Crystal; Space group; System; Method; Remark; Result
Al9LaMg2; R-3m; (0001) face, Mg-terminated, with Al beneath; DFT (r2SCAN); -; vacuum work function 3.8 eV
C7H4AgBrO3; P2_1/c; -; r²SCAN+rVV10; -; stiffness matrix element C46 -1.4 GPa
GaHf2In4; P4/mbm; -; DFT (r2SCAN); -; "Hf 5d electron count per atom (filled states) 3.2; normalized first moment of the occupied Hf 5d projected density of states about EF -1.98 eV; In 5s electron count per atom (filled states) 1.0; normalized first moment of the occupied In 5s projected density of states about EF -5.80 eV; In 5p electron count per atom (filled states) 2.0; normalized first moment of the occupied In 5p projected density of states about EF -3.11 eV"
ordered Cd0.75Zn0.25Se; I-42m; -; hybrid DFT (HSE06); -; calculated Eg (direct) 1.624 eV
Cr2O6ScV; R3; -; hybrid DFT (HSE06); -; "largest sphere-integrated Cr moment magnitude 2.44 μ_B; largest sphere-integrated V moment magnitude 1.54 μ_B"
La2YRhO6; Pc; -; DFT (r2SCAN); -; "density 6.79 g/cm3; E_compound − E_competing phases 29 meV atom⁻¹; cohesion energy 6.50 eV per atom"
AsIn4P2Sb; P3m1; -; optPBE-vdW; without LO-TO splitting; highest phonon wavenumber at q = 0 (without LO–TO splitting) 291 cm^-1
TaCoP; Pnma; -; DFT (r2SCAN); -; "density 12.01 g/cm3; mean NN distance 2.338 angstrom; a 6.082 angstrom; b-axis lattice constant 3.568 angstrom; cell length c 6.903 angstrom; mean Co-site bond distance (CN = 12) 2.593 angstrom"
La2O6W; P2_12_12_1; at a temperature of 300 K; DFT (r2SCAN); -; "lattice thermal conductivity 2.3 W/(m·K); lattice thermal conductivity without isotope scattering 2.3 W/(m·K); κ_lat (grain size 100 nm) 1.7 W/(m·K); lattice heat diffusivity 1.1 mm²/s; isochoric heat capacity per unit volume 2.21 MJ/(m³ K); heat-capacity-weighted anharmonic linewidth-to-frequency ratio in percent 2.7"
As2CaHfO8; C2/m; -; DFT (r2SCAN); -; "average Bader charge of Ca 1.68 e; average Bader charge of Hf 2.81 e; average Bader charge of As 2.87 e; average Bader charge of O -1.28 e"
AgF8Tl2; C2/m; -; DFT (r2SCAN); -; "E_hull 38 meV atom⁻¹; cohesion energy 3.06 eV per atom; density 6.92 g/cm3; formation energy per atom including spin-orbit coupling -1.759 eV per atom"
AuGa3La2Pt4; P-4m2; -; DFT (r2SCAN); -; "interband imaginary permittivity ε″ at 3 eV 12; interband imaginary permittivity ε″ at 5 eV 7.8"